Crystal & Symmetry & Case & Functional & one-shot GW gap E$_{g}$ to which the spectrum is adjusted [eV] \\
\hline
O$_{6}$P$_{2}$Ti & R$\bar{3}$, no. 148 & gap: G0W0, wavelength: 589, thickness: 500 & G0W0 from r²SCAN & 4.70 \\